Computed values

a rhombohedral silver manganese scandium sulfide Ag3MnSc3S8(01-12) slab [No. 166] (top layer S (out of AgMnScS4), then S, from the bulk band edges) was studied in HSE06 hybrid DFT, where its surface ionisation energy equals 6.2 eV. A (0001) slab of La$_2$MgVO$_6$ [R$\bar{3}$, rhombohedral] (terminated by LaO$_3$ over V, from the bulk band edges) was studied in HSE06 hybrid DFT, where its surface ionisation energy equals 4.7 eV. Within HSE06 hybrid DFT, the (11-2) surface of Cu2CdSiSe3S [Cm] (ending in Se over Si, from the bulk band edges) is found to have a surface ionisation energy of 5.7 eV. Within HSE06 hybrid DFT, a (001) slab of Sn$_2$H$_3$CPO$_3$Cl$_2$ [P$\bar{1}$, triclinic] (terminated by Cl over Sn, from the bulk band edges) is found to have a surface ionisation energy of 7.7 eV. Within r2SCAN meta-GGA, a (010) slab of YBiO$_3$ [Pnma, orthorhombic] (terminated by half a layer of BiO over O, from the bulk band edges) is found to have a surface ionisation energy of 4.9 eV. Within r2SCAN+U+rVV10, a (02$\bar{2}$1) slab of MnAlI$_3$ [R$\bar{3}$, rhombohedral] is found to have a surface ionisation energy of 5.0 eV. A (211) slab of YCu$_2$O$_4$ [I4$_1$/a, tetragonal] (terminated by Cu over O, from the bulk band edges) was studied in HSE06 hybrid DFT, where its surface ionisation energy equals 5.8 eV. Within r2SCAN+D3(BJ), a nanosheet of Bi$_3$SbS$_2$Te$_4$ [Pm, monoclinic] (1 ML) (remark: doubtful) is found to have a surface ionisation energy of 5.3 eV. A (116) slab of CuIn$_2$PS$_2$ [I$\bar{4}$m2, tetragonal] (terminated by InS over CuP, from the bulk band edges) was studied in r2SCAN meta-GGA, where its surface ionisation energy equals 4.9 eV. A (110) slab of chalcopyrite InAlAs$_2$ [I$\bar{4}$2d, tetragonal] (terminated by As over InAl, from the bulk band edges) was studied in r2SCAN+rVV10, where its surface ionisation energy equals 5.4 eV. Within r2SCAN+rVV10, a (021) slab of C$_{10}$H$_8$CdCl$_2$N$_2$ [Pban, orthorhombic] (terminated by half a layer of H over 2 C, from the bulk band edges) is found to have a surface ionisation energy of 6.7 eV. A (33$\bar{1}$) slab of Mg$_2$ZnS$_3$ [Cc, monoclinic] (terminated by Mg$_2$ZnS$_3$ over Mg$_2$ZnS$_3$, from the bulk band edges) was studied in r2SCAN meta-GGA, where its surface ionisation energy equals 6.7 eV. A (11$\bar{2}$0) slab of In$_4$P$_3$As [R3m, rhombohedral] (10.5 Å thin film) was studied in PBEsol+D3(BJ), where its surface ionisation energy equals 5.0 eV. Within r2SCAN meta-GGA, a (001) slab of stannite copper zinc silicon sulfide [I$\bar{4}$2m, tetragonal] is found to have a surface ionisation energy of 4.9 eV. Within r2SCAN meta-GGA, a (101) slab of In$_2$MoO$_6$ [P4$_2$/mnm, tetragonal] (terminated by InO over O, from the bulk band edges) is found to have a surface ionisation energy of 7.5 eV. A (11$\bar{1}$) slab of Zn$_2$Si$_2$As$_3$P [C2, monoclinic] (terminated by ZnSiAsP over ZnAs, from the bulk band edges) was studied in HSE06 hybrid DFT, where its surface ionisation energy equals 5.5 eV. Within HSE06 hybrid DFT, a (211) slab of indium monosulfide [I4/mmm, tetragonal] (terminated by S over In, from the bulk band edges) is found to have a surface ionisation energy of 4.9 eV. The (100) surface of GaVO4 [I-4] (ending in O over O and GaV, from the bulk band edges) was studied in HSE06 hybrid DFT, where its surface ionisation energy equals 9.8 eV. The (001) surface of Ca3VN3 [Cmcm] (5.0 Å film) was studied in DFT (PBEsol), where its surface ionisation energy equals 3.0 eV. Within HSE06 hybrid DFT, a (001) slab of nickel sulfate [Cmcm, orthorhombic] (terminated by half a layer of Ni over O, from the bulk band edges) is found to have a surface ionisation energy of 7.4 eV. Within r2SCAN meta-GGA, a (010) slab of CuBSeS [Cc, monoclinic] is found to have a surface ionisation energy of 5.3 eV. Within HSE06 hybrid DFT, a (001) slab of SrLa$_2$Ta$_2$N$_6$ [I4/mmm, tetragonal] (terminated by N over La, from the bulk band edges) is found to have a surface ionisation energy of 3.4 eV. The (100) surface of Na5VO5 [Pbcm] (ending in half a plane of Na2O2 over 2 O, from the bulk band edges) was studied in r2SCAN meta-GGA, where its surface ionisation energy equals 3.9 eV. Within r2SCAN meta-GGA, Br-site Se in a sheet of CaOBr (1 out of 8) (remark: doubtful) is found to have an ionisation energy of 7.0 eV. A (10$\bar{1}$1) slab of Cu$_3$VTeS$_3$ [R3m, rhombohedral] (terminated by half a layer of Cu over Te, from the bulk band edges) was studied in HSE06 hybrid DFT, where its surface ionisation energy equals 4.6 eV. Within HSE06 hybrid DFT, a (010) slab of CdZnSe$_2$ [Cm, monoclinic] (terminated by CdZnSe$_2$ over CdZnSe$_2$, from the bulk band edges) is found to have a surface ionisation energy of 6.2 eV. A (100) slab of copper gallium oxide [Pna2$_1$, orthorhombic] (terminated by O over Ga, O and Cu, from the bulk band edges) was studied in HSE06 hybrid DFT, where its surface ionisation energy equals 6.2 eV. A (20$\bar{3}$) slab of Bi$_2$AsS$_2$ [C2/m, monoclinic] (terminated by S over S and As, from the bulk band edges) was studied in r2SCAN+rVV10, where its surface ionisation energy equals 5.2 eV. The (001) surface of HfTiO4 [I-4m2] (ending in O over Hf, from the bulk band edges) was studied in r2SCAN meta-GGA, where its surface ionisation energy equals 6.9 eV. Within r2SCAN meta-GGA, a (010) slab of Al$_3$PAs$_2$ [Imm2, orthorhombic] (17.9 Å thin film) is found to have a surface ionisation energy of 5.7 eV. The (10-1) surface of Bi2InCrO6 [P21/c] (ending in 2 O over O, Bi2InCr, O, 2 O and O, from the bulk band edges) was studied in r2SCAN+U, where its surface ionisation energy equals 5.0 eV. Within HSE06 hybrid DFT, a (010) slab of BaSi$_6$N$_8$ [Imm2, orthorhombic] (terminated by 2 N over N, from the bulk band edges) is found to have a surface ionisation energy of 6.6 eV.